{"formula": "US2I2", "sg": "C2/m", "xc": "r2SCAN+rVV10", "mh* (DOS) [mₑ]": 19, "300 K effective density of valence-band states NV [cm⁻³]": 2e+21, "valence-band separation Ev1 − Ev2 within the VBM spin channel [eV]": 0.00}
{"formula": "Ge2WF8", "sg": "No. 2", "xc": "r2SCAN+U+rVV10", "mh* (DOS) [mₑ]": 15, "300 K effective density of valence-band states NV [cm⁻³]": 1.5e+21, "valence-band separation Ev1 − Ev2 within the VBM spin channel [eV]": 0.51}
{"formula": "CaICl", "sg": "No. 12", "xc": "r2SCAN+rVV10", "mh* (DOS) [mₑ]": 4.7, "300 K effective density of valence-band states NV [cm⁻³]": 2.6e+20, "energy spacing of the two uppermost valence bands [eV]": 0.01}
{"formula": "Tl2HfI4Cl2", "sg": "C2/m", "xc": "r2SCAN+rVV10", "mh* (DOS) [mₑ]": 1.8, "300 K effective density of valence-band states NV [cm⁻³]": 6.1e+19, "energy spacing of the two uppermost valence bands [eV]": 0.26}